DFT results

| formula | symmetry | functional | result |
|---|---|---|---|
| RuMn3Ta2 | #194 | DFT (r2SCAN) | plasma energy ħω_p 1.95 eV; v_F,rms 1.70 ×10⁵ m/s; resistivity–mean free path product (ρλ) 23.8 ×10⁻¹⁶ Ω m²; minimum plasma frequency 1.81 eV; largest principal value of ω_p 2.19 eV; electrical resistivity times electron mean free path (ρ·λ) for transport along the best axis 19.2 ×10⁻¹⁶ Ω m² |
| Pd3Li2B | #212 | DFT (r2SCAN) | plasma energy ħω_p 2.80 eV; v_F,rms 3.24 ×10⁵ m/s; resistivity–mean free path product (ρλ) 23.0 ×10⁻¹⁶ Ω m² |
| Al9Pt3Sr | #155 | DFT (r2SCAN) | plasma energy ħω_p 3.31 eV; v_F,rms 5.79 ×10⁵ m/s; resistivity–mean free path product (ρλ) 29.2 ×10⁻¹⁶ Ω m²; minimum plasma frequency 2.21 eV; largest principal value of ω_p 3.74 eV; electrical resistivity times electron mean free path (ρ·λ) for transport along the best axis 23.6 ×10⁻¹⁶ Ω m² |
| SrVGe3 | P63/mmc | DFT (r2SCAN) | plasma energy ħω_p 1.96 eV; v_F,rms 2.78 ×10⁵ m/s; resistivity–mean free path product (ρλ) 38.0 ×10⁻¹⁶ Ω m²; minimum plasma frequency 1.82 eV; largest principal value of ω_p 2.02 eV; electrical resistivity times electron mean free path (ρ·λ) for transport along the best axis 37.4 ×10⁻¹⁶ Ω m² |